[r2SCAN] MgPtCuIn (F4̄3m, no. 216): optical dielectric constant (real part, 633 nm) = -7.0, imaginary part of the relative permittivity at 633 nm = 5.6